cubic Rh7Ir (Fm-3m, no. 225)
functional: optB86b-vdW
conventional cell volume (32 atoms): 442.1 Å³